AlGe<sub>2</sub>Si<sub>2</sub>As (space group Imm2) | r2SCAN | cell volume V (36 atoms) 787.7 Å³
Zn3SeS2 (space group Imm2) | r2SCAN | cell volume V (12 atoms) 247.0 Å³
Hf2ZnN (space group R-3m) | HSE06 | cell volume V (hexagonal axes) 187.1 Å³ | number of atoms in the cell 12
ScZr<sub>3</sub>N<sub>5</sub> (space group C2/m) | r2SCAN+rVV10 | cell volume V 431.6 Å³ | number of atoms in the cell 36
ScNbO4 (space group P-4m2) | PBEsol | cell volume V 62.44 Å³ | number of formula units Z 1
ScClBr<sub>2</sub> (space group C2/m) | HSE06+D3 | cell volume V 492.0 Å³ | number of atoms in the cell 16 | volume per atom 30.75 Å³
Rb<sub>2</sub>ScSbS<sub>4</sub> (space group P2/m) | SevenNet-0 (machine-learned potential) | cell volume V (8 atoms) 212.7 Å³
MnV<sub>2</sub>O<sub>7</sub> (space group P2<sub>1</sub>/c) | r2SCAN+U | cell volume V 292.6 Å³ | number of formula units Z 2
LaHf2Al4 (space group I4/mmm) | HISS+SOC | cell volume V 296.3 Å³ | number of atoms in the cell 14
CoHfS3 (space group C2/m) | r2SCAN+rVV10 | cell volume V (Z = 4) 409.2 Å³
Cu<sub>2</sub>MgZrO<sub>4</sub> (space group P2/m) | r2SCAN | cell volume V 101.0 Å³ | number of atoms in the cell 8
FeNi4Zn2B2As (space group P4/mbm) | r2SCAN | cell volume V (Z = 2) 213.2 Å³
CaYCuAs2 (space group P63mc) | r2SCAN | cell volume V 219.2 Å³ | number of formula units Z 2 | volume per atom 21.92 Å³
Na<sub>2</sub>SbPN<sub>4</sub> (space group I-4) | PET-MAD-S 1.6 (machine-learned potential) | cell volume V (16 atoms) 208.7 Å³
LuRhPtAu (space group Pmmm) | PET-MAD-S 1.6 (machine-learned potential) | cell volume V (4 atoms) 67.24 Å³ | volume per atom 16.81 Å³
zincblende BeS | PET-OMat-S (machine-learned potential) | cell volume V 116.0 Å³ | number of atoms in the cell 8 | volume per atom 14.50 Å³
InGa<sub>5</sub>SbAs<sub>5</sub> (space group P3m1) | PBEsol | cell volume V 295.0 Å³ | number of formula units Z 1
B₂CuPS₂ (space group Cc) | r2SCANh | cell volume V 337.4 Å³ | number of atoms in the cell 24
YRhPd<sub>2</sub>Ga<sub>4</sub> (space group R-3m) | r2SCAN | cell volume V (hexagonal axes) 403.9 Å³ | number of formula units Z 3 | volume per atom 16.83 Å³
LiGe<sub>2</sub>As<sub>3</sub> (space group Imm2) | HSE06 | cell volume V 275.4 Å³ | number of formula units Z 2 | volume per atom 22.95 Å³
BaIrAgH<sub>6</sub> (space group F-43m) | r2SCAN | cell volume V (36 atoms) 441.7 Å³
BaIrPdAs<sub>2</sub> (space group I4/mmm) | r2SCAN | cell volume V (20 atoms) 439.0 Å³ | volume per atom 21.95 Å³
I₆In₂LaNa (space group R3) | PBEsol | cell volume V (hexagonal axes) 1292 Å³ | number of atoms in the cell 30
paraelectric SbSI (space group Pnma) | optB86b-vdW | cell volume V (Z = 4) 356.9 Å³